Calculated properties

Ti7C4O6 [R-3m] | r2SCAN+rVV10 | cell volume V (hexagonal axes, 51 atoms) 555.9 Å³
NaGe [Fd-3m] | DFT (LDA) | cell volume V 324.3 Å³ | number of atoms in the cell 16